According to DD-RSH-CAM with spin-orbit coupling, CsIO4 (I41/a) has a theoretical difference between the lowest direct and fundamental band gaps (E_dir − E_g) in DD-RSH-CAM of 0.02 eV.

At the DD-RSH-CAM with spin-orbit coupling level, Rb2NaAlSb2 (Ibam) shows a theoretical difference between the lowest direct and fundamental band gaps (E_dir − E_g) in DD-RSH-CAM of 0.21 eV.

According to DD-RSH-CAM with spin-orbit coupling, LiMgSb (Pnma) has a theoretical difference between the lowest direct and fundamental band gaps (E_dir − E_g) in DD-RSH-CAM of 0.53 eV.

According to DD-RSH-CAM with spin-orbit coupling, wurtzite MgTe (P63mc) has a theoretical difference between the lowest direct and fundamental band gaps (E_dir − E_g) in DD-RSH-CAM of 0.00 eV.